Simulation summary

Compound, Space group, Case, Functional, Remark, Result
monoclinic LiC2O2, No. 12, "substitutional chlorine on the oxygen site (ClO), Wyck. 4h, x/a = 0, y/b = 0.26, z/c = 0.5, allowed chemical potentials that minimize the defect's E_f", r2SCAN with HSE06 band edges, further charges may be stable, defect formation energy at the valence band maximum (q = +1) 0.67 eV; defect formation energy at the valence band maximum (q = 0) 1.73 eV; defect formation energy at the valence band maximum (q = -1) 5.45 eV
orthorhombic Li4Ca(BO3)2, No. 58, "vacant oxygen site (VO), Wyckoff site 4g, x = 0.07, y = 0.65, z = 0, growth conditions minimizing the defect's E_form", r2SCAN with HSE06 band edges, further charges may be stable, defect formation energy at the valence band maximum (q = +2) -4.84 eV; defect formation energy at the valence band maximum (q = +1) -1.82 eV; defect formation energy at the valence band maximum (q = 0) 1.55 eV
BaMgF4, Cmc21, "Fe on Mg's site, in the growth that favours it most", r2SCAN with HSE06 band edges, -, defect formation energy at the valence band maximum (q = -3) 25.18 eV
trigonal RhSF, No. 156, "antisite sulfur on the fluorine sublattice (SF), defect formation energy minimized over growth conditions", r2SCAN+rVV10 with HSE06 band edges, further charges may be stable, defect formation energy at the valence band maximum (q = -1) 2.07 eV
CdIn4P4Se, R3m, "Y on Cd's site, in the growth that favours it most", r2SCAN+rVV10 with HSE06 band edges, -, defect formation energy at the valence band maximum (q = +1) 0.36 eV; defect formation energy at the valence band maximum (q = 0) 1.60 eV
Ba3Ti2O7, Fmm2, "F on O's site, site 8c at 0 0.19 0.51, in the growth that favours it most", r2SCAN with HSE06 band edges, further charges may be stable, defect formation energy at the valence band maximum (q = +1) -3.54 eV
monoclinic Ba3S4I2, No. 15, "substitutional oxygen on the iodine site (OI), host decomposition products as atomic reservoirs", r2SCAN+rVV10 with HSE06 band edges, further charges may be stable, defect formation energy at the valence band maximum (q = +1) 3.40 eV; defect formation energy at the valence band maximum (q = 0) 3.21 eV; defect formation energy at the valence band maximum (q = -1) 4.04 eV
monoclinic BaSc2Si3O10, No. 11, "substitutional magnesium on the scandium site (MgSc), defect formation energy minimized over growth conditions", r2SCAN with HSE06 band edges, -, defect formation energy at the valence band maximum (q = +1) 1.49 eV; defect formation energy at the valence band maximum (q = 0) 1.85 eV; defect formation energy at the valence band maximum (q = -1) 3.08 eV
orthorhombic InS, No. 58, "substitutional selenium on the sulfur site (SeS), defect formation energy minimized over growth conditions", r2SCAN with HSE06 band edges, -, defect formation energy at the valence band maximum (q = +2) 0.09 eV; defect formation energy at the valence band maximum (q = 0) 0.15 eV
CoNbO4, C2/m, "F on O's site, site 4i at 0.14 0 0.03, in equilibrium with the phases into which the crystal would decompose", r2SCAN with HSE06 band edges, further charges may be stable, defect formation energy at the valence band maximum (q = +1) -1.16 eV
kyawthuite (BiSbO4), No. 15, "substitutional samarium on the bismuth site (SmBi), defect formation energy minimized over growth conditions", r2SCAN with HSE06 band edges, further charges may be stable, defect formation energy at the valence band maximum (q = 0) 0.51 eV; defect formation energy at the valence band maximum (q = -2) 8.91 eV
cubic GaAl3As4, No. 215, "vacant aluminum site (VAl), defect formation energy minimized over growth conditions", r2SCAN with HSE06 band edges, further charges may be stable, defect formation energy at the valence band maximum (q = -3) 6.21 eV